DFT results

r2SCAN+U predicts that NiW2O6 [#136] has a net magnetisation per formula unit of 0.00 μ_B.